Calculated properties

Crystal	Space group	Theory	Result
Li4SnP6O18	P1	r2SCAN	unit cell volume (29 atoms) 339.6 Å³
Ni2Cu2N	P4/mmm	SevenNet-l3i5 (machine-learned potential)	unit cell volume 54.27 Å³; number of atoms in the cell 5
Fe2Pt3Ni	C2/m	PET-OMat-S (machine-learned potential)	unit cell volume (12 atoms) 157.5 Å³
Sr2CrTaO6	Fm-3m	r2SCAN	unit cell volume 490.4 Å³; number of atoms in the cell 40; volume per atom 12.26 Å³
TaSi3C2Ge2	Pm	r2SCAN	unit cell volume 124.8 Å³; number of formula units Z 1; volume per atom 15.60 Å³
YSc2Ga4	I4/mmm	r2SCAN	unit cell volume 278.7 Å³; number of formula units Z 2; volume per atom 19.91 Å³
Pr2Ni2In	P4/mbm	r2SCAN	unit cell volume 220.0 Å³; number of atoms in the cell 10
InGaB2As2P2	P1	MACE-MPA-0+D3(BJ) (machine-learned potential)	unit cell volume 140.0 Å³; number of formula units Z 1; volume per atom 17.50 Å³